Computed values

[GGA-PBE] Zr2NiP (P21/m): cell volume V (8 atoms) = 134.5 Å³
[HSE06 hybrid DFT] Sc2MoAl3 (R-3m): unit cell volume (hexagonal axes, Z = 3) = 324.0 Å³
[PBE+U] tetragonal PbFe2F8 (I422): unit cell volume (Z = 2) = 332.6 Å³, volume per atom = 15.12 Å³
[MACE-MPA-0 (machine-learned potential)] Co8InSiAl6 (Fmmm): unit cell volume = 762.2 Å³, number of formula units Z = 4
[r2SCAN meta-GGA] GaRuNbO6 (P-1): volume of the conventional unit cell (18 atoms) = 191.3 Å³
[r2SCAN meta-GGA] CsHgNO3Cl2 (P63/mmc): volume of the unit cell = 348.4 Å³, number of formula units Z = 2, volume per atom = 21.77 Å³
[HISS] hexagonal Y3FeMg5 (P-62m) (remark: not the ground state): unit cell volume (Z = 1) = 230.6 Å³, volume per atom = 25.63 Å³
[GGA-PBEsol] tetragonal LiMgH2 (P4/mmm): cell volume (Z = 1) = 47.01 Å³
[GGA-PBEsol] tetragonal Ba2Cu3BiO6 (P4/mmm): conventional cell volume = 178.2 Å³, number of formula units Z = 1, volume per atom = 14.85 Å³
[BEEF-vdW] YLuCo2C2 (Fmmm): unit cell volume (48 atoms) = 709.8 Å³
[r2SCAN meta-GGA] cubic Mg3InO4 (Pm-3m): volume of the unit cell = 89.04 Å³, number of formula units Z = 1, volume per atom = 11.13 Å³
[MACE-MPA-0 (machine-learned potential)] Sc2InGaN4 (P4/mmm): unit cell volume = 92.41 Å³, number of atoms in the cell = 8
[PET-OMAD-S (machine-learned potential)] tetragonal Pd5SnGa (P4/mmm): unit cell volume = 110.9 Å³, number of formula units Z = 1
[r2SCAN meta-GGA] orthorhombic Mg7Pt23Au4 (Cmmm): unit cell volume = 1051 Å³, number of formula units Z = 2, volume per atom = 15.46 Å³
[r2SCAN+D4] Zn2FeRu(P2O7)2 (P-1): unit cell volume = 484.0 Å³, number of formula units Z = 2
[r2SCAN meta-GGA] tetragonal LiAgB2S4 (I-4): volume of the conventional unit cell = 248.3 Å³, number of atoms in the cell = 16
[GGA-PBEsol] trigonal Ag2CuIn (P3m1): volume of the unit cell = 135.5 Å³, number of formula units Z = 2, volume per atom = 16.94 Å³
[PET-MAD-S 1.6 (machine-learned potential)] tetragonal SrMg2PbGe (I4mm): cell volume (Z = 6) = 791.0 Å³
[r2SCAN meta-GGA] hexagonal Sr3Pt (P6_322): unit cell volume = 339.8 Å³, number of formula units Z = 2
[SCAN] cubic Li3Bi (Fm-3m): unit cell volume (Z = 4) = 298.3 Å³
[GFN1-xTB (tight binding)] wurtzite BeSe (P6_3mc): unit-cell volume = 68.15 Å³, number of formula units Z = 2
[GGA-PBEsol] tetragonal Zr5Pt3 (P-4m2): cell volume (Z = 1) = 148.7 Å³
[DFT-LDA] monoclinic Ca2Mg2Si3Ge3 (Pm): unit cell volume = 223.1 Å³, number of formula units Z = 1
[GGA-PBE] Ca3Be2F10 (P-1): cell volume V (Z = 1) = 196.6 Å³, volume per atom = 13.11 Å³